Simulation summary

| Formula | Space group | Functional | Result |
|---|---|---|---|
| SiO2 | Fddd | PET-OMAD-S+D3(BJ) (machine-learned potential) | unit cell volume 658.1 Å³; number of formula units Z 16; volume per atom 13.71 Å³ |
| MgLa2TiO6 | P4/mmm | PBEsol | unit cell volume 118.0 Å³; number of atoms in the cell 10 |
| Li2CuW2O8 | P-1 | PBE | unit cell volume 146.3 Å³; number of formula units Z 1 |
| SmYbHf2Si8C3N11 | P1 | r2SCAN | unit cell volume 293.3 Å³; number of atoms in the cell 26; volume per atom 11.28 Å³ |